Simulation summary

[r2SCAN meta-GGA] ordered Hg₀.₅Cd₀.₅I₂ [Pban]: mean in-plane me* (r²SCAN) = 0.26 m_0
[derived from a calculation of effective masses (r2SCAN on HSE06+D3's structure, without spin-orbit coupling)] InSeCl [Pmmn]: mean in-plane me* (r²SCAN) = 0.41 m_0
[derived from a calculation of effective masses (r2SCAN on HSE06+D3's structure, without spin-orbit coupling)] Cd2SeBr2 [I-4m2]: mean in-plane me* (r²SCAN) = 0.22 m_0